formula; symmetry; system; functional; phononic part of the thermal conductivity for heat flow along the crystallographic a axis [W/(m K)]; b-axis lattice thermal conductivity [W/(m K)]; c-axis phonon thermal conductivity kph [W/(m K)]
ZnCd₂MgSe₄; I4̄; at T = 300 K; r²SCAN+rVV10; 5.2; 5.2; 4.8